Fe₂CoGaC (C2/m, #12) by r²SCAN → energy above hull (E_hull) 202 meV atom⁻¹, energy of cohesion 4.85 eV per atom, Fermi-level density of states 0.50 per eV per atom, unenhanced Sommerfeld coefficient γ 5.95 mJ/(mol K²), mass density 7.63 g/cm3
Sr2Pt2Al (Fdd2) by r²SCAN → energy above hull (E_hull) 15 meV atom⁻¹, energy of cohesion 4.66 eV per atom, Fermi-level density of states 0.46 per eV per atom, unenhanced Sommerfeld coefficient γ 5.45 mJ/(mol K²), mass density 8.17 g/cm3, formation enthalpy with spin-orbit coupling -0.925 eV per atom
Gd₃Mg₃InGa₂ (P6̄2m, #189) by r²SCAN → energy above hull (E_hull) 0.0 meV atom⁻¹, energy of cohesion 3.33 eV per atom, Fermi-level density of states 0.12 per eV per atom, unenhanced Sommerfeld coefficient γ 2.52 mJ/(mol K²), mass density 6.17 g/cm3
BiMoO₄F (C2/m, #12) by r²SCAN → heat capacity at constant volume (50 K) 44.1 J/(mol K), heat capacity at constant volume (100 K) 81.2 J/(mol K), heat capacity at constant volume (200 K) 119.7 J/(mol K), heat capacity at constant volume (298 K) 138.6 J/(mol K), heat capacity at constant volume (600 K) 161.7 J/(mol K), heat capacity at constant volume (1000 K) 169.4 J/(mol K)
InAl₂N₃ (Cc, #9) by r²SCAN → heat capacity at constant volume (50 K) 9.6 J/(mol K), heat capacity at constant volume (100 K) 29.4 J/(mol K), heat capacity at constant volume (200 K) 69.6 J/(mol K), heat capacity at constant volume (298 K) 99.0 J/(mol K), heat capacity at constant volume (600 K) 133.2 J/(mol K), heat capacity at constant volume (1000 K) 143.4 J/(mol K)
LiBC (P6₃/mmc, #194) by r2SCAN, harmonic → band-edge frequency ratio f_upper/f_lower of the first phononic bandgap calculated with r2SCAN (1 if no gap exists) 1, zero-point energy EZP from r2SCAN phonons 118.4 meV atom⁻¹, lattice vibrational entropy (r2SCAN, T = 298 K) 24.9 J/(mol K)
rock-salt SnSb (Fm-3m) by r2SCAN+rVV10 → energy above hull (E_hull) 6 meV atom⁻¹, energy of cohesion 3.14 eV per atom, Fermi-level density of states 0.37 per eV per atom, unenhanced Sommerfeld coefficient γ 1.74 mJ/(mol K²), mass density 7.02 g/cm3, formation enthalpy with spin-orbit coupling -0.005 eV per atom; vs measured: density = 6.94 g/cm³ (B1)
Tl₂InPuS₄ (P2/m, #10) by r2SCAN+rVV10 → energy above hull (E_hull) 43 meV atom⁻¹, energy of cohesion 3.99 eV per atom, Fermi-level density of states 0.05 per eV per atom, unenhanced Sommerfeld coefficient γ 0.88 mJ/(mol K²), mass density 7.30 g/cm3, formation enthalpy with spin-orbit coupling -1.027 eV per atom
SrIr3B2 (P6/mmm) by r2SCAN, harmonic → band-edge frequency ratio f_upper/f_lower of the first phononic bandgap calculated with r2SCAN (1 if no gap exists) 1.61, zero-point energy EZP from r2SCAN phonons 48.6 meV atom⁻¹, lattice vibrational entropy (r2SCAN, T = 298 K) 163.8 J/(mol K)
CoScTe (F4̄3m, #216) by r²SCAN → heat capacity at constant volume (50 K) 14.4 J/(mol K), heat capacity at constant volume (100 K) 42.0 J/(mol K), heat capacity at constant volume (200 K) 63.6 J/(mol K), heat capacity at constant volume (298 K) 69.3 J/(mol K), heat capacity at constant volume (600 K) 73.5 J/(mol K), heat capacity at constant volume (1000 K) 74.4 J/(mol K)
ZrNiAl₂ (Cmcm, #63) by r²SCAN → energy above hull (E_hull) 5 meV atom⁻¹, energy of cohesion 5.05 eV per atom, Fermi-level density of states 0.36 per eV per atom, unenhanced Sommerfeld coefficient γ 3.40 mJ/(mol K²), mass density 5.41 g/cm3
Hf₂PdSi₂ (Immm, #71) by r²SCAN → energy above hull (E_hull) 47 meV atom⁻¹, energy of cohesion 6.12 eV per atom, Fermi-level density of states 0.47 per eV per atom, unenhanced Sommerfeld coefficient γ 5.55 mJ/(mol K²), mass density 10.47 g/cm3, formation enthalpy with spin-orbit coupling -0.882 eV per atom
Rh₂PdZn₃ (P4/mmm, #123) by PBEsol+DMFT → Sommerfeld coefficient γ 6.036 mJ/(mol K²)
ZrPdSi (P6̄2m, #189) by PBEsol+DMFT → Sommerfeld coefficient γ 2.220 mJ/(mol K²)
ScAgTe2 (P-3m1) by PET-OMAD-S (machine-learned potential) → wavenumber of the lowest-lying optical phonon at the Brillouin zone centre (negative if imaginary) 67.33 1/cm, linear CTE α_avg (300 K) 19.35 ppm/K, α⊥c(300 K) 7.153 ppm/K, c-axis coefficient of thermal expansion (CTE) at 300 K 43.75 ppm/K, Gruneisen gamma at 300 K 2.092, heat capacity at constant pressure (300 K) 100.56 J/(mol K)
B2 RuAl, +3% shear deformation between [001] and [110] by PBEsol+DMFT → Sommerfeld coefficient γ 4.632 mJ/(mol K²)
Cs₄V₂O₇ (C2/m, #12) by r2SCAN+rVV10, quasi-harmonic to first order, at constant pressure, with the electrons' part, if any → CP (r²SCAN, T = 300 K) 274 J/(mol K)
SrMnSn (P4/nmm) by r²SCAN → heat capacity at constant volume (50 K) 33.0 J/(mol K), heat capacity at constant volume (100 K) 58.2 J/(mol K), heat capacity at constant volume (200 K) 69.9 J/(mol K), heat capacity at constant volume (298 K) 72.6 J/(mol K), heat capacity at constant volume (600 K) 74.4 J/(mol K), heat capacity at constant volume (1000 K) 74.7 J/(mol K)
LaNiCuGe₂ (P4/nmm, #129) by r²SCAN → energy above hull (E_hull) 0.0 meV atom⁻¹, energy of cohesion 4.71 eV per atom, Fermi-level density of states 0.40 per eV per atom, unenhanced Sommerfeld coefficient γ 4.70 mJ/(mol K²), mass density 7.70 g/cm3
NbCo3C4 (Pm-3m) by PBEsol+DMFT → Sommerfeld coefficient γ 8.256 mJ/(mol K²)
Rb₅Au₃O₂ (Pbam, #55) by r2SCAN+rVV10 → heat capacity at constant volume (50 K) 150 J/(mol K), heat capacity at constant volume (100 K) 196 J/(mol K), heat capacity at constant volume (200 K) 226 J/(mol K), heat capacity at constant volume (298 K) 236 J/(mol K), heat capacity at constant volume (600 K) 246 J/(mol K), heat capacity at constant volume (1000 K) 248 J/(mol K)
orthorhombic Ag₂SO₄ by r²SCAN → heat capacity at constant volume (50 K) 53.2 J/(mol K), heat capacity at constant volume (100 K) 81.9 J/(mol K), heat capacity at constant volume (200 K) 109.2 J/(mol K), heat capacity at constant volume (298 K) 127.4 J/(mol K), heat capacity at constant volume (600 K) 155.4 J/(mol K), heat capacity at constant volume (1000 K) 166.6 J/(mol K); vs measured: heat capacity = 31.4 cal/(mol K) (298 K)
MnNi₃Te₂Se₂ (Cmm2, #35) by PBEsol+DMFT → Sommerfeld coefficient γ 12.208 mJ/(mol K²)
CaZn₃Al₂ (Cmcm, #63) by r²SCAN → energy above hull (E_hull) 78 meV atom⁻¹, energy of cohesion 2.50 eV per atom, Fermi-level density of states 0.22 per eV per atom, unenhanced Sommerfeld coefficient γ 3.06 mJ/(mol K²), mass density 4.35 g/cm3